Simulation summary

monoclinic LiFePb₂O₆(001) (C2/c), 8.5 Å thick layer | r²SCAN (remark: not the ground state) | near-Fermi-level density of states (DOS, window half-width ≈ 0.2 eV) 0.147 states/eV per atom | spin polarization ratio near the Fermi energy 99.96 % | largest local spin magnetic moment μ_spin 3.119 Bohr magnetons